CuAuGa2O4 (P-6m2), Si replacing Ga
functional: HSE06
remark: further charges may be stable
(+1/0) CTL above the VBM: 1.44 eV
(+1/0) CTL below the CBM: 0.05 eV